Simulation summary

GaBNP (space group P3m1) (-3% biaxial strain in the (0001) plane) was studied in HSE06@PBE, where its calculated minimum vertical band gap equals 1.387 eV.
TiSiC2 (space group P3m1) was studied in HSE06, where its calculated minimum vertical band gap equals 1.731 eV.
RbLaO2 (space group R-3m) (at 5 GPa) was studied in LDA, where its calculated minimum vertical band gap equals 2.934 eV.
In the lab, unstrained NaCl (Fm-3m) shows a band gap of 8.6 eV (298 K). Within GW (G0W0@PBE), rock-salt NaCl (space group Fm-3m) (+0.8% uniaxial strain along [110]) is found to have a calculated minimum vertical band gap of 8.034 eV.
LaCu2InO4 (space group C2/m) (+2% biaxial strain in the (001) plane) was studied in GGA-PBEsol, where its calculated minimum vertical band gap equals 0.934 eV.
Within HSE06, Cd5SSe4 (space group R3m) (+3% biaxial strain in the (001) plane, other dimensions held) is found to have a calculated minimum vertical band gap of 1.461 eV.
Experiment gives unstrained SiC (3C, F-43m) a smallest direct gap of 6.0 eV (298 K). Within PBE0@PBE, 6H-silicon carbide (+1.5% uniaxial strain along [0001]) is found to have a calculated minimum vertical band gap of 4.773 eV.
Within HSE06@PBE, Rb2AgBiCl6 (space group Fm-3m) (on the lattice of Cs2AgBiCl6) is found to have a calculated minimum vertical band gap of 3.918 eV.
In2AlAs3 (space group I-4m2) was studied in LDA, where its calculated minimum vertical band gap equals 0.317 eV.
Within HSE06, Cs2ClBr (space group P4/mmm) (-1.5% biaxial strain in the (001) plane) is found to have a calculated minimum vertical band gap of 6.274 eV.
Within mBJ, Si2GeSn (space group P-4m2) (-1% biaxial strain in the (110) plane) is found to have a calculated minimum vertical band gap of 0.828 eV.
Within HSEsol, AlBP2 (space group P-4m2) (at 15 GPa) is found to have a calculated minimum vertical band gap of 1.119 eV.